DFT results

* ordered K0.2Na0.8Br [#166], with the lattice vectors of KNa4Cl5: DFT-r2SCAN lowest optical phonon frequency at Γ (imaginary shown as negative) 55.71 cm^-1
* Ca2LaRhSr [#123]: PET-OMat-S (machine-learned potential) lowest optical phonon frequency at Γ (imaginary shown as negative) 64.48 cm^-1